Q: What does r2SCAN give for Ti₂NbO₆ (P4₂/mnm)?
A: The cell volume per atom is 10.9 Å3/atom.

Q: What does r²SCAN+U give for Pu₂Br₄F (R3̄m)?
A: The modulus of the Pu atomic spin moment with SO coupling is 4.54 Bohr magnetons and the total spin magnetization with SOC is 10.73 μB per formula unit.